P-3m1 TiS2(0001)/P63/mmc MoSe2(0001) heterojunction; r2SCAN+rVV10 with HSE06 band edges; valence offset (film less substrate) 0.0539 eV; conduction offset (film less substrate) -0.733 eV
I-42d CuAlSe2(110)/Fd-3m Si(110) heterojunction; r2SCAN+rVV10 with HSE06 band edges (remark: not checked against measurements); valence offset (film less substrate) -0.78 eV
Pnma Sr2Sn(001) on R-3m Ba3As2O8(01-12); r2SCAN+rVV10 with HSE06 band edges; valence offset (film less substrate) 5.33 eV; conduction offset (film less substrate) -0.41 eV
F-43m CdS(110)/F-43m CuBr(110) heterojunction; r2SCAN+rVV10 with dielectric-dependent hybrid r2SCAN band edges (remark: not checked against measurements); valence offset (film less substrate) -0.95 eV; conduction offset (film less substrate) -1.02 eV
R-3m RbSmSe2(10-14) on P-4m2 InGaAs2(100) [zincblende (110)]; r2SCAN+rVV10 with HSE06 band edges (remark: 4f levels left out); valence offset (film less substrate) -0.80 eV; conduction offset (film less substrate) 1.16 eV
I41/a HfGeO4(001)/R-3c InBO3(10-14) heterojunction; r2SCAN+rVV10 with HSE06 band edges; valence offset (film less substrate) -0.57 eV; conduction offset (film less substrate) 0.91 eV
F-43m SiC(110)/F-43m YNiBi(110) heterojunction; r2SCAN+rVV10 with HSE06 band edges; valence offset (film less substrate) -2.08 eV; conduction offset (film less substrate) -0.08 eV
I-42d AgInSe2(110) on P-4m2 AlInAs2(112) [zincblende (110)], fit 2; HSE (remark: not checked against measurements); valence offset (film less substrate) -0.43 eV; conduction offset (film less substrate) -0.96 eV
P4/nmm LaSF(101) on Pca21 CoAsS(010), fit 3; r2SCAN+rVV10 with HSE06 band edges; valence offset (film less substrate) -0.857 eV; conduction offset (film less substrate) -0.288 eV
Fm-3m Mg2Ge(111)/Pnma Sb2S3(100) heterojunction; r2SCAN+rVV10 with HSE06 band edges; valence offset (film less substrate) 1.61 eV; conduction offset (film less substrate) 0.244 eV
P63mc CdS(10-10)/I41/amd ScVO4(100) heterojunction; r2SCAN+rVV10 with HSE06 band edges; valence offset (film less substrate) 2.45 eV; conduction offset (film less substrate) 0.506 eV
F-43m GaAs(110) on P-4m2 InGaAs2(100) [zincblende (110)], fit 3; r2SCAN+rVV10 with HSE06 band edges (remark: this method missed its lab check); valence offset (film less substrate) -0.10 eV; conduction offset (film less substrate) 0.65 eV
I-42d CdSiAs2(110)/F-43m GaAs(110) heterojunction; r2SCAN+rVV10 (remark: not checked against measurements); valence offset (film less substrate) -0.18 eV; conduction offset (film less substrate) 0.01 eV
P-4m2 AlGaAs2(100) [zincblende (110)] on Fm-3m K2O(111); r2SCAN+rVV10 with HSE06 band edges; valence offset (film less substrate) -0.53 eV; conduction offset (film less substrate) -1.99 eV
P-3m1 La2O3(0001) on P-3m1 SrMg2Sb2(0001); r2SCAN+rVV10 with HSE06 band edges; valence offset (film less substrate) -3.23 eV; conduction offset (film less substrate) 0.754 eV
Fm-3m Xe(111)/I41/amd CaCrO4(100) heterojunction; r2SCAN+rVV10 with HSE06 band edges; valence offset (film less substrate) 0.475 eV; conduction offset (film less substrate) 3.88 eV
Amm2 BaTiO3(100)/R-3m TlBiS2(01-12) heterojunction; r2SCAN+rVV10 with HSE06 band edges; valence offset (film less substrate) -2.63 eV; conduction offset (film less substrate) 0.493 eV
I41/amd BaCu2O2(001)/I-42m Cu2CdSnS4(001) heterojunction; r2SCAN+rVV10 with HSE06 band edges; valence offset (film less substrate) 0.03 eV; conduction offset (film less substrate) 1.54 eV
P-3m1 Ba3MgNb2O9(0001) on Fd-3m ZnGa2O4(111); r2SCAN+rVV10 with HSE06 band edges; valence offset (film less substrate) -0.274 eV; conduction offset (film less substrate) -0.435 eV
I-42m Cu2ZnSiTe4(110)/Pm-3m BaSnO3(110) heterojunction, coincidence cell 2; r2SCAN+rVV10 with HSE06 band edges; valence offset (film less substrate) 2.19 eV; conduction offset (film less substrate) 0.479 eV
P42/nmc ZrO2(100)/P4/nmm CaHCl(001) heterojunction; r2SCAN+rVV10 with HSE06 band edges; valence offset (film less substrate) 0.0252 eV; conduction offset (film less substrate) 0.796 eV
I41/a CaMoO4(001)/F-43m ZnS(100) heterojunction; r2SCAN+rVV10 with HSE06 band edges; valence offset (film less substrate) -2.83 eV; conduction offset (film less substrate) -1.41 eV
P-4m2 InGaAs2(112) [zincblende (110)]/Ia-3 Y2O3(110) heterojunction; r2SCAN+rVV10 with HSE06 band edges; valence offset (film less substrate) 2.67 eV; conduction offset (film less substrate) -2.45 eV
Cmc21 Si2N2O(100)/Ibam SiS2(100) heterojunction; r2SCAN+rVV10 with HSE06 band edges; valence offset (film less substrate) -1.38 eV; conduction offset (film less substrate) 1.40 eV
R-3m NaTmS2(0001) on P63mc ZnO(0001)A; r2SCAN+rVV10 with HSE06 band edges (remark: 4f levels left out); valence offset (film less substrate) 0.299 eV; conduction offset (film less substrate) 0.945 eV
Fm-3m Mg2Sn(110)/Fm-3m Rb2PtCl6(110) heterojunction; r2SCAN+rVV10 with HSE06 band edges; valence offset (film less substrate) 2.82 eV; conduction offset (film less substrate) -0.155 eV
P213 RuSi(100)/P42/mnm MgF2(100) heterojunction; r2SCAN+rVV10 with HSE06 band edges; valence offset (film less substrate) 6.43 eV; conduction offset (film less substrate) -2.51 eV
F-43m ZnTe(110) on F-43m CuI(110); r2SCAN+rVV10 with HSE06 band edges (remark: not checked against measurements); valence offset (film less substrate) 0.10 eV; conduction offset (film less substrate) -0.42 eV
Fm-3m BaTe(100)/P41212 TeO2(100) heterojunction; r2SCAN+rVV10 with HSE06 band edges; valence offset (film less substrate) 2.23 eV; conduction offset (film less substrate) 0.146 eV
Fd-3m Si(110)/R-3c PrAlO3(10-14) heterojunction; r2SCAN+rVV10 with HSE06 band edges (remark: 4f levels left out); valence offset (film less substrate) 4.04 eV; conduction offset (film less substrate) -0.285 eV
Cmc21 Ag2GeS3(100) on Fm-3m PbF2(111); r2SCAN+rVV10 with HSE06 band edges; valence offset (film less substrate) 1.65 eV
P63/m Si3N4(10-10)/R-3m RbPrSe2(0001) heterojunction; r2SCAN+rVV10 with HSE06 band edges (remark: 4f levels left out); valence offset (film less substrate) -2.77 eV; conduction offset (film less substrate) 0.51 eV